First-principles data

LDA predicts that orthorhombic NbNiSi7W3 (space group Pmm2, #25) has a theoretical energy band gap of 0.0 eV. r2SCAN gives orthorhombic La2Mg4NiRh (space group Amm2, #38) a stiffness matrix element C44 of 9.6 GPa, a stiffness matrix element C55 of 33.7 GPa and a stiffness matrix element C66 of 49.5 GPa. r2SCAN+U predicts that SrMn3(PO4)3 (space group Imma) has a me* along a of 0.74 mₑ and an electron mass parallel to the c-axis of 1.0 mₑ. r2SCAN gives tetragonal Al5RhRu4 (space group P4/mmm, #123) an atomic volume of 13 Å³/atom. PBEsol gives the Cd_Pd defect (site 3 of 3) in orthorhombic GePd5PtSi2 (space group Amm2, #38) (1 in every 20 substituted) a DOS within ~0.4 eV of EF of 0.181 states/eV per atom. r2SCAN gives LaRhPdSnAs (space group P4/nmm) a PDOS(EF) of lanthanum 5d orbitals per eV per atom of La of 0.60, a PDOS(EF) of lanthanum 4f orbitals per eV per atom of La of 0.081, a PDOS(EF) of rhodium 4d orbitals per eV per atom of Rh of 0.41, a PDOS(EF) of palladium 4d orbitals per eV per atom of Pd of 0.28, a PDOS(EF) of tin 5s orbitals per eV per atom of Sn of 0.033 and a PDOS(EF) of tin 5p orbitals per eV per atom of Sn of 0.57. HSE06 gives Ca2H2BrI (space group P4mm) a theoretical minimum vertical band gap of 4.988 eV, a hole effective mass (harmonic mean over directions) of 0.778 mₑ, a G_VRH of 9.12 GPa, a VRH Young's modulus of 21.67 GPa, an elastic stiffness coefficient c11 of 71.39 GPa and an elastic stiffness coefficient c12 of 6.27 GPa. r2SCAN predicts that Zr3Rh4In (space group Pmma) has a formation energy from the elements of -0.8 eV per atom. r2SCAN+U+rVV10 gives orthorhombic As4F25Fe2H3O2 (space group Pmn21, #31) a theoretical density of 3.40 g/cm³ and an energy relative to competing phases of 28 meV per atom. r2SCAN gives pyrochlore yttrium pyrogermanate (space group Fd-3m, #227) a theoretical energy band gap of 4.1 eV. OFR2 gives LaFeIrSi2 (space group C2) (remark: doubtful: it includes the strain energy of another functional's geometry) a formation energy from the elements of -0.8 eV per atom. r2SCAN predicts that tetragonal InPdZr2 (space group P4/mmm, #123) has a C_abs/V of a small sphere in water (400–700 nm) of 17 μm²/μm³ and a C_abs/V of a small sphere in water (700–1350 nm) of 6.5 μm²/μm³. HSE06 gives trigonal Pb6S5Se (space group P-3m1, #164) a lowest zone-center optical phonon frequency (negative if imaginary) of 21.78 cm⁻¹. r2SCAN gives monoclinic C3Ga3Nb4Ti2 (space group C2/c, #15) a DOS(EF) of 0.33 per eV per atom. MACE-MPA-0 (machine-learned potential) predicts that hexagonal AgSTl (space group P-6m2, #187) has a lowest zone-center optical phonon frequency (negative if imaginary) of 30.17 cm⁻¹. r2SCAN predicts that monoclinic PtZn5 (space group C2/m, #12) has a bare intraband plasma frequency ħω_p of 7.63 eV, a minimum principal-axis bare plasma energy ħω_p,min of 7.20 eV, a lowest bulk plasmon energy of 14.05 eV, a −ε1/ε2 at 633 nm of 0.61, a solar absorptance of an opaque sample of 27 % and a visible transmittance T_vis at a film thickness of 10 nm of 20 %. r2SCAN+rVV10 with HSE06 band edges predicts that the Vac_Se defect in triclinic ordered GeSe0.25S0.75 (space group P-1, #2) (remark: further charges may be stable) has a number of unpaired electrons (q = +2) of 0.00, a number of unpaired electrons (q = 0) of 0.00, a number of unpaired electrons (q = -1) of 1 and a number of unpaired electrons (q = -2) of 0.00. r2SCANh predicts that orthorhombic CaO6Ta3 (space group Immm, #71) has a theoretical density of 9.42 g/cm³ and an energy relative to competing phases of 18 meV per atom. HSE06 predicts that the Ge_i defect in tetragonal germanium dioxide (remark: further charges may be stable) has an ε(+4/+2) − Ev of 2.44 eV, an Ec − ε(+4/+2) of 1.29 eV, an ε(+2/+1) − Ev of 3.65 eV, an Ec − ε(+2/+1) of 0.09 eV, an ε(+1/0) − Ev of 3.71 eV and a donor ionization energy (+1/0) of 0.02 eV. PBE0 predicts that β-Y2Si2O7 (space group C2/m) (remark: without LO-TO splitting) has a highest-frequency Γ mode without LO–TO splitting of 1088 cm⁻¹. r2SCAN gives cubic HgRbTeTl (space group F-43m, #216) an effective mass of electrons of 0.47 mₑ. r2SCAN with HSE06 band edges predicts that the Vac_Ni defect in tetragonal AlBiNi2Ti2 (space group I-42d, #122) has an emission FWHM at 300 K for electron capture in charge state +1 of 0.19 eV. r2SCAN gives Ag4Au7Al (space group P-3m1) a real part ε1 of the complex permittivity for 633 nm light of -16 and an ε″(633 nm) of 5.7. r2SCAN+U predicts that orthorhombic BaMnO4Rb (space group Pnma, #62) has a K0 of 54 GPa. r2SCAN predicts that Mg2RhAu4 (space group I4/mmm) has a PDOS(EF) of rhodium 4d orbitals per eV per atom of Rh of 0.53 and a PDOS(EF) of gold 5d orbitals per eV per atom of Au of 0.071. r2SCAN predicts that cubic GaGeRh (space group F-43m, #216) has a R at λ = 450 nm of 51 %, a R at λ = 550 nm of 44 %, a R at λ = 633 nm of 54 % and a R at λ = 650 nm of 59 %. SevenNet-l3i5 (machine-learned potential) predicts that cubic Al2F6Pd (space group Fm-3m, #225) has a formation energy from the elements of -1.4 eV per atom. r2SCAN gives omega-niobium (space group P6/mmm, #191) (under uniaxial strain of +1.5% in the [1-100] direction) a DOS within ~0.2 eV of EF of 0.948 states/eV per atom, a Fermi velocity averaged over the Fermi surface of 4.701 10⁵ m/s, a strain energy of 2.423 meV per atom and a uniaxial stress σ (positive in tension) of 2.764 GPa. r2SCAN+U gives triclinic Cr2Li5O12V5 (space group P1, #1) an E_hull of 15 meV per atom and a theoretical density of 4.55 g/cm³. r2SCAN gives monoclinic Cl3Nd5O10Te2 (space group C2/m, #12) an electron DOS effective mass of 2.9 mₑ, a conduction band effective density of states Nc at 300 K of 1.2e+20 cm⁻³, an energy offset of the second conduction band from the first of 0.56 eV, a hole effective mass mh* of 2.3 mₑ, a mh* (DOS) of 7.6 mₑ and an effective density of states in the valence band at 300 K of 5.3e+20 cm⁻³. r2SCAN gives hexagonal BIr3Mg3Ni2 (space group P-62m, #189) (remark: metallic, and in good metals electrons carry most of the heat) a B/G ratio of 2.22, a longitudinal sound velocity of 5.06 km s⁻¹, a transverse sound velocity of 2.69 km s⁻¹, an average sound velocity of 3.00 km s⁻¹, a Debye temperature of 380 K and a minimal lattice thermal conductivity (k_min) of 1.0 W/m-K. HSE06 gives CsMgI3 (space group P63/mmc) a theoretical smallest direct gap of 4.19 eV and a theoretical band gap in the presence of spin-orbit coupling of 3.95 eV. In experiments on CsMgI3 (P63/mmc), the band gap is 4.8 eV (CsNiCl3 type, approximate value).